MoZr3N4 (space group No. 187)
functional: DFT-PBEsol
cell volume V (Z = 1): 89.82 Å³

TiSi4C4Sn (space group No. 156)
functional: DFT-PBE
unit cell volume (10 atoms): 133.7 Å³

InTaTiC (space group No. 187)
functional: r2SCAN+SOC
cell volume V: 121.1 Å³
number of formula units Z: 2

ZnBeTe2 (space group No. 31)
functional: PET-OMat-S+D3(BJ) (machine-learned potential)
volume of the unit cell (8 atoms): 198.3 Å³

SnBaNa2S4 (space group No. 70)
functional: DFT-PBE
unit cell volume: 1748 Å³
number of formula units Z: 8

Tl3TaSe4 (space group I-43m)
functional: DFT-PBEsol
unit-cell volume (Z = 2): 475.8 Å³
volume per atom: 29.74 Å³

rock salt lithium chloride
functional: SevenNet-l3i5 (machine-learned potential)
unit cell volume: 137.2 Å³
number of atoms in the cell: 8

Al2Cs3F9 (space group No. 166)
functional: DFT-r2SCAN
unit-cell volume (hexagonal axes, Z = 3): 679.1 Å³

Sc3HfTa2P6 (space group C2/m)
functional: HSEsol
unit cell volume: 406.5 Å³
number of atoms in the cell: 24

Cs2GeCl2At2 (space group I4/mmm)
functional: SCAN
unit-cell volume: 560.3 Å³
number of atoms in the cell: 14

Cu2YLaCa2Se6 (space group No. 6)
functional: DFT-r2SCAN
conventional cell volume (Z = 1): 300.9 Å³
volume per atom: 25.07 Å³

ZnCu2SiTe2S2 (space group No. 5)
functional: r2SCAN+rVV10
conventional cell volume: 345.4 Å³
number of formula units Z: 2

V6MoMn (space group Cmmm)
functional: DFT-PBEsol
cell volume: 205.1 Å³
number of formula units Z: 2

B2 thallium monochloride
functional: DFT-r2SCAN
unit cell volume (Z = 1): 56.56 Å³

antiperovskite Sr3NSb
functional: DFT (LDA)
volume of the unit cell: 131.0 Å³
number of formula units Z: 1
volume per atom: 26.20 Å³

RbSnAs (space group P63mc)
functional: DFT (LDA)
unit cell volume: 188.2 Å³
number of formula units Z: 2

In5AlN2Sb4 (space group Pm)
functional: DFT-r2SCAN
unit cell volume: 315.7 Å³
number of formula units Z: 1
volume per atom: 26.31 Å³

Mo4HfSc (space group No. 216)
functional: HISS
cell volume: 426.1 Å³
number of formula units Z: 4
volume per atom: 17.75 Å³

Cr3Ge (space group No. 223)
functional: DFT-r2SCAN
unit cell volume: 102.4 Å³
number of atoms in the cell: 8

BeK2RbCsAs2 (space group No. 160)
functional: MACE-MPA-0 (machine-learned potential)
conventional cell volume (hexagonal axes, 21 atoms): 814.3 Å³
volume per atom: 38.77 Å³

CoB (cobalt monoboride) (space group No. 62)
functional: DFT-HSE06
volume of the unit cell: 59.33 Å³
number of atoms in the cell: 8

AgP3Se6 (space group No. 5)
functional: r2SCAN+D4
unit cell volume (Z = 2): 482.2 Å³
volume per atom: 24.11 Å³

post-perovskite diiron trioxide (space group No. 63)
functional: r2SCAN+U+rVV10
cell volume V (20 atoms): 189.4 Å³

Ti3Ir2ZnGa2Al (space group Amm2)
functional: SOGGA11
cell volume V: 283.2 Å³
number of atoms in the cell: 18

KCo2Se2 (space group I4/mmm)
functional: DFT-PBEsol
volume of the conventional unit cell: 188.3 Å³
number of atoms in the cell: 10
volume per atom: 18.83 Å³

LuS (lutetium monosulfide) (space group No. 216)
functional: DFT-r2SCAN
unit-cell volume (Z = 4): 207.9 Å³
volume per atom: 25.99 Å³

Ca4GeSi4O14·5H2O (space group No. 1)
functional: r2SCAN+rVV10
unit cell volume (Z = 1): 367.5 Å³

NbTi2Hf3N6 (space group No. 38)
functional: optB88-vdW
volume of the conventional unit cell: 264.1 Å³
number of atoms in the cell: 24

In3CdSr2 (space group No. 8)
functional: r2SCAN+rVV10
conventional cell volume: 347.4 Å³
number of atoms in the cell: 12

GaAs (gallium monoarsenide)
functional: r2SCANh
cell volume: 180.8 Å³
number of atoms in the cell: 8

SrZnO2 (strontium zincate) (space group No. 152)
functional: DFT-r2SCAN
volume of the conventional unit cell: 182.2 Å³
number of atoms in the cell: 12

VRaS3 (space group No. 36)
functional: DFT-r2SCAN
volume of the conventional unit cell (Z = 4): 485.8 Å³